Computed values

V<sub>3</sub>Pb [Cmcm]
functional: HISS+SOC
cell volume V (Z = 4): 250.5 Å³

Pb2Ge2STe3 [R3m]
functional: MACE-MPA-0 (machine-learned potential)
cell volume V (hexagonal axes): 726.6 Å³
number of atoms in the cell: 24
volume per atom: 30.28 Å³

NaAlPH [P3m1]
functional: r2SCAN+rVV10
cell volume V (4 atoms): 69.24 Å³

SnV<sub>4</sub>S<sub>8</sub> [F-43m]
functional: DFT-r2SCAN
cell volume V: 995.8 Å³
number of atoms in the cell: 52

C<sub>4</sub>H<sub>12</sub>Cl<sub>2</sub>PdS<sub>2</sub> [P2<sub>1</sub>/c]
functional: r2SCAN+rVV10
cell volume V: 468.3 Å³
number of atoms in the cell: 42
volume per atom: 11.15 Å³

Ca<sub>3</sub>Ni<sub>2</sub>Zn<sub>2</sub>Sb<sub>4</sub> [P-3m1]
functional: DFT-r2SCAN
cell volume V: 262.4 Å³
number of atoms in the cell: 11

Y<sub>3</sub>Ni<sub>6</sub>Zn<sub>5</sub> [Immm]
functional: DFT-r2SCAN
cell volume V (Z = 2): 434.0 Å³
volume per atom: 15.50 Å³

HfTaGaC [P-3m1]
functional: SevenNet-0 (machine-learned potential)
cell volume V (8 atoms): 124.1 Å³

Ta4Re [R-3m]
functional: AM05
cell volume V (hexagonal axes, Z = 3): 251.9 Å³

Li<sub>3</sub>ScAs<sub>2</sub> [P-3m1]
functional: r2SCAN+SOC
cell volume V: 95.73 Å³
number of formula units Z: 1

MnCoIrSi [F-43m]
functional: DFT-r2SCAN
cell volume V: 197.8 Å³
number of atoms in the cell: 16

K<sub>2</sub>CuVS<sub>4</sub> [Fddd]
functional: DFT-r2SCAN
cell volume V (Z = 8): 1595 Å³